Simulation summary

Ge₄Se₃I₂ (P-3m1, No. 164) was studied in G0W0@r2SCAN (with r2SCAN's spin-orbit coupling added), where its calculated minimum direct band gap (G0W0+SOC) equals 0.86 eV and its calculated direct QP gap minus fundamental QP gap (G_0W_0, SOC included) equals 0.00 eV.
rubidium lutetium oxide (RbLuO₂) (R-3m, No. 166) was studied in G0W0@r2SCAN (with r2SCAN's spin-orbit coupling added), where its calculated minimum direct band gap (G0W0+SOC) equals 5.66 eV and its calculated direct QP gap minus fundamental QP gap (G_0W_0, SOC included) equals 0.06 eV.